Computed values

Ca4LaO(BO3)3 in No. 8 | r2SCAN (remark: signs depend on the cell's orientation) | piezoelectric coefficient e31: 0.39 C/m2 | piezoelectric coefficient e32: 0.45 C/m2 | piezoelectric coefficient e33: -0.10 C/m2 | piezoelectric coefficient e35: 0.01 C/m2
Cu2MoSe4 in I-42m | r2SCAN+rVV10 and r2SCAN (remark: signs depend on the cell's orientation) | piezoelectric coefficient e14: -0.07 C/m2 | piezoelectric coefficient e36: 0.04 C/m2
TaMnCoAl in No. 216 | r2SCAN (remark: signs depend on the cell's orientation) | piezoelectric coefficient e14: -0.60 C/m2
Mg3BiSb in P3m1 | r2SCAN+rVV10 and r2SCAN (remark: signs depend on the cell's orientation) | piezoelectric coefficient e15: -0.07 C/m2 | piezoelectric coefficient e22: 0.10 C/m2 | piezoelectric coefficient e31: -0.04 C/m2 | piezoelectric coefficient e33: -0.03 C/m2
ordered Cd0.75Zn0.25S in No. 215 | r2SCAN (remark: signs depend on the cell's orientation) | piezoelectric coefficient e14: 0.27 C/m2
ordered Mg0.5Cd0.5Se in No. 122 | r2SCAN+rVV10 and r2SCAN (remark: signs depend on the cell's orientation) | piezoelectric coefficient e14: 0.24 C/m2 | piezoelectric coefficient e36: 0.22 C/m2
ZnFeSn2O6 in No. 1 | r2SCAN+U and HSE06 (remark: signs depend on the cell's orientation) | piezoelectric coefficient e31: -0.29 C/m2 | piezoelectric coefficient e32: -0.42 C/m2 | piezoelectric coefficient e33: -0.39 C/m2 | piezoelectric coefficient e34: -0.01 C/m2 | piezoelectric coefficient e35: -0.24 C/m2 | piezoelectric coefficient e36: -0.01 C/m2
Rb2LiVO4 in Cmc21 | r2SCAN (remark: signs depend on the cell's orientation) | piezoelectric coefficient e15: -0.02 C/m2 | piezoelectric coefficient e24: 0.00 C/m2 | piezoelectric coefficient e31: 0.00 C/m2 | piezoelectric coefficient e32: -0.01 C/m2 | piezoelectric coefficient e33: 0.12 C/m2
HfZrSi2O8 in No. 119 | r2SCAN (remark: signs depend on the cell's orientation) | piezoelectric coefficient e15: 0.02 C/m2 | piezoelectric coefficient e31: 0.00 C/m2
SrCu4TiO(PO4)4 in No. 90 | r2SCAN and HSE06 (remark: signs depend on the cell's orientation) | piezoelectric coefficient e14: 0.21 C/m2
Zr2Pd2GaSb in No. 122 | r2SCAN (remark: signs depend on the cell's orientation) | piezoelectric coefficient e14: -0.31 C/m2 | piezoelectric coefficient e36: -0.26 C/m2
ScHfTaO6 in No. 102 | r2SCAN (remark: signs depend on the cell's orientation) | piezoelectric coefficient e15: -0.10 C/m2 | piezoelectric coefficient e31: -0.11 C/m2 | piezoelectric coefficient e33: -0.04 C/m2
TlZnAsO4 in No. 4 | r2SCAN (remark: signs depend on the cell's orientation) | piezoelectric coefficient e14: -0.01 C/m2 | piezoelectric coefficient e16: -0.12 C/m2 | piezoelectric coefficient e21: 0.20 C/m2 | piezoelectric coefficient e22: 0.41 C/m2 | piezoelectric coefficient e23: -0.13 C/m2 | piezoelectric coefficient e25: 0.05 C/m2
SrCaAl2Si2N6 in No. 1 | r2SCAN (remark: signs depend on the cell's orientation) | piezoelectric coefficient e31: 0.19 C/m2 | piezoelectric coefficient e32: -0.39 C/m2 | piezoelectric coefficient e33: -0.61 C/m2 | piezoelectric coefficient e34: 0.01 C/m2 | piezoelectric coefficient e35: -0.35 C/m2 | piezoelectric coefficient e36: 0.30 C/m2
LiAsSe2 in Cc | r2SCAN (remark: signs depend on the cell's orientation) | piezoelectric coefficient e31: 0.08 C/m2 | piezoelectric coefficient e32: -0.05 C/m2 | piezoelectric coefficient e33: -0.39 C/m2 | piezoelectric coefficient e35: -0.15 C/m2
BiScS2 in P1 | r2SCAN+rVV10 and r2SCAN (remark: signs depend on the cell's orientation) | piezoelectric coefficient e21: 0.08 C/m2 | piezoelectric coefficient e22: -0.05 C/m2 | piezoelectric coefficient e23: 0.14 C/m2 | piezoelectric coefficient e24: 0.47 C/m2 | piezoelectric coefficient e25: -0.30 C/m2 | piezoelectric coefficient e26: -0.04 C/m2